InMg5Pd6 [Immm, No. 71] by r2SCAN meta-GGA → ΔE_hull 0.0 meV atom⁻¹, cohesive energy of the solid 3.68 eV/atom, total density of states (TDOS) at EF 0.37 per eV per atom, unrenormalized Sommerfeld coefficient γ0 10.6 mJ/(mol K²), density 7.56 g/cm³
Eu2LuS3 [P-3m1] by r2SCAN meta-GGA → ΔE_hull 6 meV atom⁻¹, cohesive energy of the solid 5.27 eV/atom, total density of states (TDOS) at EF 0.30 per eV per atom, unrenormalized Sommerfeld coefficient γ0 4.20 mJ/(mol K²), density 6.96 g/cm³
AgAl6Ca2 [C2/m, No. 12] by r2SCAN meta-GGA → ΔE_hull 60 meV atom⁻¹, cohesive energy of the solid 3.42 eV/atom, total density of states (TDOS) at EF 0.33 per eV per atom, unrenormalized Sommerfeld coefficient γ0 7.11 mJ/(mol K²), density 3.19 g/cm³
KPt(PO4)2 [P-3] by r2SCAN meta-GGA → ΔE_hull 53 meV atom⁻¹, cohesive energy of the solid 4.79 eV/atom, total density of states (TDOS) at EF 0.25 per eV per atom, unrenormalized Sommerfeld coefficient γ0 7.0 mJ/(mol K²), density 4.30 g/cm³, energy of formation including the spin-orbit interaction -1.798 eV/atom
AsLaZr [P4/nmm, No. 129] by r2SCAN+rVV10 → ΔE_hull 70 meV atom⁻¹, cohesive energy of the solid 5.58 eV/atom, total density of states (TDOS) at EF 0.44 per eV per atom, unrenormalized Sommerfeld coefficient γ0 3.09 mJ/(mol K²), density 6.80 g/cm³
Y2Sc4Si3O2 [I4/mmm] by r2SCAN meta-GGA → ΔE_hull 23 meV atom⁻¹, cohesive energy of the solid 5.74 eV/atom, total density of states (TDOS) at EF 0.46 per eV per atom, unrenormalized Sommerfeld coefficient γ0 12.0 mJ/(mol K²), density 3.84 g/cm³
Ca3NiZn2 [Pnma, No. 62] by r2SCAN meta-GGA → ΔE_hull 0.0 meV atom⁻¹, cohesive energy of the solid 2.52 eV/atom, total density of states (TDOS) at EF 0.68 per eV per atom, unrenormalized Sommerfeld coefficient γ0 9.66 mJ/(mol K²), density 3.42 g/cm³
Ca3Au7Si2 [P2/m] by r2SCAN meta-GGA → ΔE_hull 34 meV atom⁻¹, cohesive energy of the solid 3.90 eV/atom, total density of states (TDOS) at EF 0.32 per eV per atom, unrenormalized Sommerfeld coefficient γ0 8.9 mJ/(mol K²), density 10.17 g/cm³, energy of formation including the spin-orbit interaction -0.621 eV/atom
Ba5Pt3Sr [P2/m, No. 10] by r2SCAN meta-GGA → ΔE_hull 4 meV atom⁻¹, cohesive energy of the solid 3.94 eV/atom, total density of states (TDOS) at EF 0.33 per eV per atom, unrenormalized Sommerfeld coefficient γ0 7.02 mJ/(mol K²), density 5.88 g/cm³, energy of formation including the spin-orbit interaction -0.666 eV/atom
Ca3OsN3 [P63/m] by r2SCAN meta-GGA → ΔE_hull 67 meV atom⁻¹, cohesive energy of the solid 4.92 eV/atom, total density of states (TDOS) at EF 0.26 per eV per atom, unrenormalized Sommerfeld coefficient γ0 4.34 mJ/(mol K²), density 5.01 g/cm³, energy of formation including the spin-orbit interaction -0.810 eV/atom
Co2Ga5Ti4 [P2/m, No. 10] by r2SCAN meta-GGA → ΔE_hull 63 meV atom⁻¹, cohesive energy of the solid 4.30 eV/atom, total density of states (TDOS) at EF 0.37 per eV per atom, unrenormalized Sommerfeld coefficient γ0 9.6 mJ/(mol K²), density 6.69 g/cm³
Ba2MgPt4Zn3 [P-4m2, No. 115] by r2SCAN meta-GGA → ΔE_hull 41 meV atom⁻¹, cohesive energy of the solid 4.02 eV/atom, total density of states (TDOS) at EF 0.33 per eV per atom, unrenormalized Sommerfeld coefficient γ0 7.7 mJ/(mol K²), density 10.09 g/cm³, energy of formation including the spin-orbit interaction -0.691 eV/atom
Fe2IrGa [P4/mmm] by r2SCAN meta-GGA → ΔE_hull 36 meV atom⁻¹, cohesive energy of the solid 5.07 eV/atom, total density of states (TDOS) at EF 0.48 per eV per atom, unrenormalized Sommerfeld coefficient γ0 4.48 mJ/(mol K²), density 11.79 g/cm³, energy of formation including the spin-orbit interaction -0.240 eV/atom
Au4Pd3Ti2 [C2/m, No. 12] by r2SCAN meta-GGA → ΔE_hull 3 meV atom⁻¹, cohesive energy of the solid 4.40 eV/atom, total density of states (TDOS) at EF 0.40 per eV per atom, unrenormalized Sommerfeld coefficient γ0 8.37 mJ/(mol K²), density 13.91 g/cm³, energy of formation including the spin-orbit interaction -0.496 eV/atom
AgGaZn4 [C2/m, No. 12] by r2SCAN meta-GGA → ΔE_hull 72 meV atom⁻¹, cohesive energy of the solid 1.89 eV/atom, total density of states (TDOS) at EF 0.26 per eV per atom, unrenormalized Sommerfeld coefficient γ0 3.72 mJ/(mol K²), density 7.79 g/cm³
Zr4CoRh3 [Pm] by r2SCAN meta-GGA → ΔE_hull 42 meV atom⁻¹, cohesive energy of the solid 6.17 eV/atom, total density of states (TDOS) at EF 0.49 per eV per atom, unrenormalized Sommerfeld coefficient γ0 9.28 mJ/(mol K²), density 8.61 g/cm³
AlPd2Pt [Fmmm, No. 69] by r2SCAN meta-GGA → ΔE_hull 15 meV atom⁻¹, cohesive energy of the solid 5.04 eV/atom, total density of states (TDOS) at EF 0.51 per eV per atom, unrenormalized Sommerfeld coefficient γ0 4.80 mJ/(mol K²), density 12.34 g/cm³, energy of formation including the spin-orbit interaction -0.660 eV/atom
Ge2Ho3Ni [Pnma, No. 62] by r2SCAN meta-GGA → ΔE_hull 0.0 meV atom⁻¹, total density of states (TDOS) at EF 0.44 per eV per atom, unrenormalized Sommerfeld coefficient γ0 6.18 mJ/(mol K²), density 8.91 g/cm³, net moment of the non-4f electrons 0.81 μB per formula unit
CoMn5V6 [Immm, No. 71] by r2SCAN meta-GGA → ΔE_hull 43 meV atom⁻¹, cohesive energy of the solid 4.25 eV/atom, total density of states (TDOS) at EF 0.51 per eV per atom, unrenormalized Sommerfeld coefficient γ0 14.4 mJ/(mol K²), density 6.93 g/cm³
B6Hf3Nb2 [Cmmm, No. 65] by r2SCAN meta-GGA → ΔE_hull 9 meV atom⁻¹, cohesive energy of the solid 7.17 eV/atom, total density of states (TDOS) at EF 0.25 per eV per atom, unrenormalized Sommerfeld coefficient γ0 6.4 mJ/(mol K²), density 10.31 g/cm³, energy of formation including the spin-orbit interaction -0.890 eV/atom
Rh5Sr8 [Pm-3m, No. 221] by r2SCAN meta-GGA → ΔE_hull 113 meV atom⁻¹, cohesive energy of the solid 3.30 eV/atom, total density of states (TDOS) at EF 0.84 per eV per atom, unrenormalized Sommerfeld coefficient γ0 25.7 mJ/(mol K²), density 5.29 g/cm³
Mg5Pt6Sn [Cmmm, No. 65] by r2SCAN meta-GGA → ΔE_hull 23 meV atom⁻¹, cohesive energy of the solid 4.66 eV/atom, total density of states (TDOS) at EF 0.21 per eV per atom, unrenormalized Sommerfeld coefficient γ0 5.9 mJ/(mol K²), density 12.31 g/cm³, energy of formation including the spin-orbit interaction -0.800 eV/atom
GaTi2 [P63/mmc, No. 194] by r2SCAN meta-GGA → ΔE_hull 0.0 meV atom⁻¹, cohesive energy of the solid 4.53 eV/atom, total density of states (TDOS) at EF 0.70 per eV per atom, unrenormalized Sommerfeld coefficient γ0 4.98 mJ/(mol K²), density 5.68 g/cm³
Au3GaMg [Pmmn, No. 59] by r2SCAN meta-GGA → ΔE_hull 66 meV atom⁻¹, cohesive energy of the solid 3.28 eV/atom, total density of states (TDOS) at EF 0.32 per eV per atom, unrenormalized Sommerfeld coefficient γ0 3.80 mJ/(mol K²), density 12.47 g/cm³, energy of formation including the spin-orbit interaction -0.327 eV/atom